DFT results

According to r2SCAN, monoclinic Cu2HgPbS3Se [Cm, no. 8] has a mean bond length between the Pb site and its 4 nearest neighbours of 2.635 Å.